Simulation summary

According to r2SCAN+rVV10, hexagonal PtRbP in P-6m2, No. 187 has a unit cell volume of 75.24 Å³, a number of formula units Z of 1 and a volume per atom of 25.08 Å³.

At the r2SCAN level, Al2GeC in P63/mmc shows a unit cell volume (Z = 2) of 104.8 Å³.

According to PET-MAD-S 1.6 (machine-learned potential), orthorhombic Ga4PAs2Sb in Amm2, No. 38 has a unit cell volume of 378.3 Å³, a number of atoms in the cell of 16 and a volume per atom of 23.64 Å³.

At the r2SCAN+D3(BJ) level, triclinic C28H30O2S2 in P-1, No. 2 shows a unit cell volume of 573.4 Å³ and a number of formula units Z of 1.

According to r2SCAN, tetragonal Zr2EuBaO6 in P4/mmm, No. 123 has a unit cell volume of 145.3 Å³ and a number of formula units Z of 1.

According to PBEsol, Ti3Ni3GeSi2 in P-62m has a unit cell volume of 117.6 Å³, a number of formula units Z of 1 and a volume per atom of 13.07 Å³.

At the HSE12s level, tetragonal Ni4Cr in I4/m, No. 87 shows a unit cell volume of 104.0 Å³ and a number of formula units Z of 2.

According to r2SCAN, Cd2Sn2As2BiSb in C2 has a unit cell volume of 515.1 Å³, a number of formula units Z of 2 and a volume per atom of 32.19 Å³.

At the r2SCAN+rVV10 level, hexagonal Ta3Te4 in P63/m, No. 176 shows a unit cell volume of 360.5 Å³ and a number of atoms in the cell of 14.

According to r2SCAN, tetragonal Al4Rh2Ru4TiTa in I4mm, No. 107 has a unit cell volume (24 atoms) of 335.7 Å³.

According to PBE, BaCu2S2 in I4/mmm has a unit cell volume (10 atoms) of 196.3 Å³ and a volume per atom of 19.63 Å³.

At the PBE level, tetragonal Fe4YP2 in P42/mnm, No. 136 shows a unit cell volume of 177.8 Å³ and a number of atoms in the cell of 14.

According to r2SCAN, orthorhombic TaBiCa2O6 in Amm2, No. 38 has a unit cell volume (20 atoms) of 423.2 Å³ and a volume per atom of 21.16 Å³.

At the PBEsol level, α-Ti in P63/mmc, No. 194 shows a unit cell volume (2 atoms) of 33.27 Å³.

According to SevenNet-l3i5+D3(BJ) (machine-learned potential), cubic NbAlBa2O6 in Fm-3m, No. 225 has a unit cell volume (40 atoms) of 516.1 Å³.

At the PET-OMAD-S (machine-learned potential) level, orthorhombic V3CAs in Cmcm, No. 63 shows a unit cell volume (20 atoms) of 234.7 Å³.

At the CHGNet 0.3.0 (machine-learned potential) level, rhombohedral Ti2NiFeO6 in R3, No. 146 shows a unit cell volume (hexagonal axes, 30 atoms) of 318.3 Å³.

According to TPSS, rhombohedral W3Ta4ZrC8 in R3m, No. 160 has a unit cell volume (hexagonal axes) of 531.8 Å³ and a number of atoms in the cell of 48.

According to r2SCAN, orthorhombic AuMgCuO4 in Imma, No. 74 has a unit cell volume of 373.2 Å³ and a number of atoms in the cell of 28.

According to GAM, orthorhombic CuSbS in Pmn21, No. 31 has a unit cell volume of 129.0 Å³ and a number of atoms in the cell of 6.

According to PBEsol, monoclinic Rh4TiHf3Si4 in Pm, No. 6 has a unit cell volume (12 atoms) of 181.1 Å³.

At the r2SCAN level, cubic GaIrTcTa in F-43m, No. 216 shows a unit cell volume of 239.0 Å³ and a number of formula units Z of 4.

According to HSE06, orthorhombic RhIrSr in Imma, No. 74 has a unit cell volume (12 atoms) of 225.7 Å³.

At the r2SCAN+rVV10 level, triclinic CrIn2Te6 in P1, No. 1 shows a unit cell volume (Z = 2) of 592.4 Å³.

According to HISS, MgHg2ZnTe4 in R3m has a unit cell volume (hexagonal axes, 24 atoms) of 786.3 Å³.

According to MACE-MPA-0 (machine-learned potential), monoclinic Ge3Hf3N8 in Pm, No. 6 has a unit cell volume (Z = 1) of 200.9 Å³ and a volume per atom of 14.35 Å³.

According to LDA, 2H-WTe2 has a unit cell volume (Z = 2) of 146.3 Å³ and a volume per atom of 24.38 Å³.

At the PBEsol level, hexagonal Al6Cu3LiNi2Y6 in P-6, No. 174 shows a unit cell volume of 334.1 Å³, a number of atoms in the cell of 18 and a volume per atom of 18.56 Å³.

At the MACE-MPA-0 (machine-learned potential) level, rock salt BaS shows a unit cell volume of 270.0 Å³ and a number of formula units Z of 4.

According to PBEsol, HfTi2Sb in P42/mmc has a unit cell volume of 147.5 Å³ and a number of atoms in the cell of 8.

According to r2SCAN+U, monoclinic CuCs3O3 in C2/m, No. 12 has a unit cell volume (28 atoms) of 632.5 Å³.

According to r2SCAN, monoclinic Pt2Hf2S2Te5Se in Cm, No. 8 has a unit cell volume of 639.0 Å³ and a number of formula units Z of 2.